PbSn2GeTe4 in #8 by r2SCAN+rVV10 -> E_form -0.26 eV atom⁻¹
C28H16N2 in #15, at a pressure of 3 GPa by HSE06+D3(BJ) -> theoretical Eg^dir 2.110 eV
TlNi2S2 in #139 by r2SCAN -> free-carrier plasma energy without interband screening 2.27 eV, unscreened plasma energy (minimum over polarisation directions) 0.95 eV, solar absorptance αs (opaque) 62 %, visible light transmittance of a 10 nm film 42 %, avg. Im ε_inter for λ from 800 to 2500 nm 14
EuCuSF in #129 by PBEsol -> min. optical phonon freq. at Γ (imag. as negative) 73.65 cm⁻¹